r2SCAN run on monoclinic CsBSe2 (C2/c, monoclinic) finished: volume of the unit cell = 479.5 Å³, number of formula units Z = 4, volume per atom = 29.97 Å³